compound, space group, functional, result
Pd6Pt3Cu, P21/m, DFT-r2SCAN, volume 15 A^3/atom
LaO6Pb2Sb, "R-3, rhombohedral", DFT-r2SCAN, electric field gradient V_zz at Pb -14.4 ×10²¹ V/m²; η of the EFG at Pb 0.00; electric field gradient V_zz at La 18.7 ×10²¹ V/m²; η of the EFG at La 0.00; unsigned quadrupole coupling constant (QCC) of La 93.0 MHz; frequency of the uppermost La NQR line 19.9 MHz